Simulation summary

Calculations on the (110) surface of Cu2HgGeSe2Te2 (space group Fmm2) (6.0 Å film) with HSE06 hybrid DFT yield a calculated energy gap of 1.23 eV. Calculations on Rb2NaPaSe4 (rubidium sodium protactinium selenide) (space group P2/m) with HSE06 hybrid DFT yield a calculated energy gap of 2.30 eV. Calculations on PtRhO4 (platinum rhodium oxide) (space group Cmmm) with r2SCAN meta-GGA yield a calculated energy gap of 0.00 eV. Calculations on rock-salt BaO (space group Fm-3m) (on the r2SCAN structure) with PBE0 yield a calculated energy gap of 4.05 eV. As measured, BaO (Fm-3m) has a band gap of 4.0 eV (rocksalt).